Simulation summary

CsLi3Hg2S4 (space group Cmme) was studied in r²SCAN+rVV10, where its total spin moment per formula unit equals 0.00 μB.